Calculated properties

With DFT-r2SCAN, we obtain for Mg4Ag3Ga2 (C2/m) a real part of the dielectric function at 633 nm of -21 and a dielectric loss factor ε″ at 633 nm wavelength of 22.

With DFT-r2SCAN, we obtain for Y₃Au₄Zn₇ (C2/m, monoclinic) a real part of the dielectric function at 633 nm of -11 and a dielectric loss factor ε″ at 633 nm wavelength of 17.

Calculations on Sc₂GeP (Cmcm, orthorhombic) with DFT-r2SCAN yield a real part of the dielectric function at 633 nm of 9.4 and a dielectric loss factor ε″ at 633 nm wavelength of 14.

With DFT-r2SCAN, we obtain for FeNi2CuN (P4/mmm) a real part of the dielectric function at 633 nm of -1.5 and a dielectric loss factor ε″ at 633 nm wavelength of 14.

With DFT-r2SCAN, we obtain for Ti₂RuAl (P4/mmm, tetragonal) a real part of the dielectric function at 633 nm of 7.2 and a dielectric loss factor ε″ at 633 nm wavelength of 26.

With DFT-r2SCAN, we obtain for NiPtIn4 (P4/mmm) a real part of the dielectric function at 633 nm of -5.2 and a dielectric loss factor ε″ at 633 nm wavelength of 11.

With DFT-r2SCAN, we obtain for SrAuZnGe₂ (I4̄m2, tetragonal) a real part of the dielectric function at 633 nm of 3.6 and a dielectric loss factor ε″ at 633 nm wavelength of 15.

Calculations on BaIr2In2 (I4/mmm) with DFT-r2SCAN yield a real part of the dielectric function at 633 nm of 1.9 and a dielectric loss factor ε″ at 633 nm wavelength of 21.

Calculations on CaMg4Zn2 (P42/mnm) with DFT-r2SCAN yield a real part of the dielectric function at 633 nm of -23 and a dielectric loss factor ε″ at 633 nm wavelength of 15.

With DFT-r2SCAN, we obtain for Y2PdGe3 (Pmm2) a real part of the dielectric function at 633 nm of 1.3 and a dielectric loss factor ε″ at 633 nm wavelength of 20.

With DFT-r2SCAN, we obtain for CoAlSi (F4̄3m, cubic) a real part of the dielectric function at 633 nm of -9.7 and a dielectric loss factor ε″ at 633 nm wavelength of 13.

With DFT-r2SCAN, we obtain for Zr₆IrPd (I4/mmm, tetragonal) a real part of the dielectric function at 633 nm of -9.7 and a dielectric loss factor ε″ at 633 nm wavelength of 25.

With DFT-r2SCAN, we obtain for ScRuSn₂ (I4/mmm, tetragonal) a real part of the dielectric function at 633 nm of -4.1 and a dielectric loss factor ε″ at 633 nm wavelength of 24.

With DFT-r2SCAN, we obtain for YbIn2P2 (R-3m) a real part of the dielectric function at 633 nm of 12 and a dielectric loss factor ε″ at 633 nm wavelength of 3.7.

Calculations on SrCu₅Al₇ (Imm2, orthorhombic) with DFT-r2SCAN yield a real part of the dielectric function at 633 nm of -4.1 and a dielectric loss factor ε″ at 633 nm wavelength of 32.

Calculations on ZrTaCu (P4/nmm, tetragonal) with DFT-r2SCAN yield a real part of the dielectric function at 633 nm of 6.1 and a dielectric loss factor ε″ at 633 nm wavelength of 23.

With DFT-r2SCAN, we obtain for TaMnFeIr (F4̄3m, cubic) a real part of the dielectric function at 633 nm of 7.9 and a dielectric loss factor ε″ at 633 nm wavelength of 29.

With DFT-r2SCAN, we obtain for ScMnCo₄ (F4̄3m, cubic) a real part of the dielectric function at 633 nm of -8.4 and a dielectric loss factor ε″ at 633 nm wavelength of 21.

With DFT-r2SCAN, we obtain for Ag₅Al₂ (P1̄, triclinic) a real part of the dielectric function at 633 nm of -12 and a dielectric loss factor ε″ at 633 nm wavelength of 13.

Calculations on YZrRu₂ (P4/mmm, tetragonal) with DFT-r2SCAN yield a real part of the dielectric function at 633 nm of -0.18 and a dielectric loss factor ε″ at 633 nm wavelength of 18.

Calculations on La₆YMg₅ (Cmmm, orthorhombic) with DFT-r2SCAN yield a real part of the dielectric function at 633 nm of -8.8 and a dielectric loss factor ε″ at 633 nm wavelength of 18.

Calculations on CaAuZn₃ (Cmcm, orthorhombic) with DFT-r2SCAN yield a real part of the dielectric function at 633 nm of -21 and a dielectric loss factor ε″ at 633 nm wavelength of 15.

With DFT-r2SCAN, we obtain for PdSnSb (F4̄3m, cubic) a real part of the dielectric function at 633 nm of -8.4 and a dielectric loss factor ε″ at 633 nm wavelength of 31.

Calculations on La₂InF₂ (I4/mmm, tetragonal) with DFT-r2SCAN yield a real part of the dielectric function at 633 nm of 6.0 and a dielectric loss factor ε″ at 633 nm wavelength of 7.7.

Calculations on Ag₄Al₇ (C2/m, monoclinic) with DFT-r2SCAN yield a real part of the dielectric function at 633 nm of -30 and a dielectric loss factor ε″ at 633 nm wavelength of 30.

Calculations on Ca2Pd3Si2 (C2/m) with DFT-r2SCAN yield a real part of the dielectric function at 633 nm of -4.1 and a dielectric loss factor ε″ at 633 nm wavelength of 11.

With DFT-r2SCAN, we obtain for La₂IrPdP₂O₂ (P4̄m2, tetragonal) a real part of the dielectric function at 633 nm of 7.0 and a dielectric loss factor ε″ at 633 nm wavelength of 1.2.

Calculations on Y3Ni4Zn7 (C2/m) with DFT-r2SCAN yield a real part of the dielectric function at 633 nm of -7.1 and a dielectric loss factor ε″ at 633 nm wavelength of 19.

Calculations on Au₂In₂Bi (Cmc2₁, orthorhombic) with DFT-r2SCAN yield a real part of the dielectric function at 633 nm of -25 and a dielectric loss factor ε″ at 633 nm wavelength of 27.

Calculations on Y₃ScIr₈ (R3m, rhombohedral) with DFT-r2SCAN yield a real part of the dielectric function at 633 nm of -5.8 and a dielectric loss factor ε″ at 633 nm wavelength of 48.

Calculations on Sr₂ZnSn₃ (P6₃/mmc, hexagonal) with DFT-r2SCAN yield a real part of the dielectric function at 633 nm of 16 and a dielectric loss factor ε″ at 633 nm wavelength of 30.

With DFT-r2SCAN, we obtain for TiPd₄In₃ (P4/mmm, tetragonal) a real part of the dielectric function at 633 nm of 1.6 and a dielectric loss factor ε″ at 633 nm wavelength of 28.